DFT results

formula  space group  system  functional  remark  N(E) within ~0.2 eV of EF [states/eV per atom]
AgZrBi2Te4 (silver zirconium bismuth telluride)  P2/m  external pressure of 2 GPa  DFT (PBEsol)  doubtful  0.506